Simulation summary

IrCu (space group #99) by OFR2 → unit cell volume 77.43 Å³, number of atoms in the cell 6, volume per atom 12.91 Å³
PdCd (space group #194) by r²SCAN → unit cell volume 69.28 Å³, number of atoms in the cell 4, volume per atom 17.32 Å³
ordered Ge0.5Sn0.5O2 (space group #65) by GGA-PBE → unit cell volume 135.2 Å³, number of atoms in the cell 12
alumotantite (aluminum orthotantalate) by r²SCAN → unit cell volume (24 atoms) 240.2 Å³
VPd4Zn (space group P4/mmm) by r²SCAN → unit cell volume (6 atoms) 86.58 Å³, volume per atom 14.43 Å³
dicobalt silicide (Co2Si) (space group #225) by SCAN → unit cell volume 139.7 Å³, number of formula units Z 4
LiGdF4 (space group I41/a) by GGA-PBEsol → unit cell volume (Z = 4) 295.7 Å³, volume per atom 12.32 Å³
ZrTaC2 (space group #123) by PET-OMat-S (machine-learned potential) → unit cell volume (4 atoms) 48.10 Å³